DFT results

TiMnCo₂Ir₂Al₂ in P4̄m2, #115 by r2SCAN => energy above hull 0.0 meV/atom, cohesive energy 5.62 eV/atom, states at Fermi level 0.17 per eV per atom, unenhanced Sommerfeld coefficient 3.20 mJ/(mol K²), density 10.47 g/cm³, formation energy with spin-orbit coupling -0.764 eV/atom
Zr₈O₂N in P3̄m1, #164 by r2SCAN => energy above hull 94 meV/atom, cohesive energy 6.48 eV/atom, states at Fermi level 0.80 per eV per atom, unenhanced Sommerfeld coefficient 20.8 mJ/(mol K²), density 6.31 g/cm³
BaCa2Pd9 in R-3m by r2SCAN => energy above hull 0.0 meV/atom, cohesive energy 4.15 eV/atom, states at Fermi level 0.76 per eV per atom, unenhanced Sommerfeld coefficient 21.5 mJ/(mol K²), density 8.58 g/cm³
Nb₄N₅ in I4/m, #87 by r2SCAN => vibrational entropy (50 K) 8.1 J/(mol K), vibrational entropy (100 K) 37.8 J/(mol K), vibrational entropy (200 K) 103.5 J/(mol K), vibrational entropy (298 K) 163.8 J/(mol K), vibrational entropy (600 K) 297.0 J/(mol K), vibrational entropy (1000 K) 405.9 J/(mol K)
Ca₃Hf₂ZrP₆ in C2/m, #12 by r2SCAN => energy above hull 0.0 meV/atom, cohesive energy 5.21 eV/atom, states at Fermi level 0.11 per eV per atom, unenhanced Sommerfeld coefficient 3.0 mJ/(mol K²), density 4.96 g/cm³, formation energy with spin-orbit coupling -1.463 eV/atom
cobalt(II) fluorosulfate (CoS2O6F2) in P3̄, #147 by r2SCAN+U+rVV10 => vibrational entropy (50 K) 20 J/(mol K), vibrational entropy (100 K) 63 J/(mol K), vibrational entropy (200 K) 142 J/(mol K), vibrational entropy (298 K) 206 J/(mol K), vibrational entropy (600 K) 351 J/(mol K), vibrational entropy (1000 K) 477 J/(mol K)
CoNi₂Zn₄ in I4/mmm, #139 by r2SCAN => energy above hull 93 meV/atom, cohesive energy 2.94 eV/atom, states at Fermi level 0.37 per eV per atom, unenhanced Sommerfeld coefficient 6.16 mJ/(mol K²), density 8.08 g/cm³
Ag2Ir3O8 in C2/m by r2SCAN => energy above hull 98 meV/atom, cohesive energy 4.44 eV/atom, states at Fermi level 0.41 per eV per atom, unenhanced Sommerfeld coefficient 12.7 mJ/(mol K²), density 8.98 g/cm³, formation energy with spin-orbit coupling -0.640 eV/atom